Within a search for hops corrected in HSE06 (with a learned potential, which alone relaxed some or all structures), B-tantala is found to have a HSE06 diffusion barrier for interstitial copper along the most favourable path of 1.405 eV. SrSi4O9 [P321] was studied in a search for hops corrected in HSE06 (with a learned potential, which alone relaxed some or all structures) (remark: here with no correction for the supercell's size), where its HSE06 diffusion barrier for interstitial copper along the most favourable path equals 1.175 eV.